Task: estimate the LDA result for orthorhombic AlGaB₂P₄ (No. 44).
Answer: unit-cell volume 302.8 Å³ and number of formula units Z 2

Q: What does MACE-MPA-0 (machine-learned potential) give for rhombohedral TaCoNiSi₃ (tantalum cobalt nickel silicide) (No. 160)?
A: The unit-cell volume (hexagonal axes) is 256.9 Å³ and the number of formula units Z is 3.